Computed values

CaAgGa₂Al₂ (P3̄m1) | r2SCAN | average interband dielectric loss factor ε″ over the 800–2500 nm band: 24
Ba₂InSbAs (P2₁/m) | r²SCAN+rVV10 | average interband dielectric loss factor ε″ over the 800–2500 nm band: 5.4
V₄W₃Mo (Pmmm) | r2SCAN | average interband dielectric loss factor ε″ over the 800–2500 nm band: 28
HfTi₅ (Immm) | r2SCAN | average interband dielectric loss factor ε″ over the 800–2500 nm band: 44
MgPd₅Zn₄ (P4/mmm) | r2SCAN | average interband dielectric loss factor ε″ over the 800–2500 nm band: 20
YCr₂Si₂ (I4/mmm) | r2SCAN | average interband dielectric loss factor ε″ over the 800–2500 nm band: 19
Pa₂AsN₂ (P3̄m1) | r2SCAN | average interband dielectric loss factor ε″ over the 800–2500 nm band: 7.1
CaMg₄Ge₃ (P4/mmm) | r2SCAN | average interband dielectric loss factor ε″ over the 800–2500 nm band: 3.4
ZrNi₂Sn₂ (P4/nmm) | r2SCAN | average interband dielectric loss factor ε″ over the 800–2500 nm band: 31
ScZr₃Pt₂ (Pmc2₁) | r2SCAN | average interband dielectric loss factor ε″ over the 800–2500 nm band: 32
MgRhGa (P6̄2m) | r2SCAN | average interband dielectric loss factor ε″ over the 800–2500 nm band: 43
Li₂AgAl₂ (R3̄m) | r2SCAN | average interband dielectric loss factor ε″ over the 800–2500 nm band: 6.3
Nb₆PdAu (Cmmm) | r2SCAN | average interband dielectric loss factor ε″ over the 800–2500 nm band: 63
Zr4Pt2O (I4/mmm) | r2SCAN | average interband dielectric loss factor ε″ over the 800–2500 nm band: 33
La₆FeNiIn₂ (I4mm) | r2SCAN | average interband dielectric loss factor ε″ over the 800–2500 nm band: 34
Ag₂HfSn (P4/mmm) | r2SCAN | average interband dielectric loss factor ε″ over the 800–2500 nm band: 21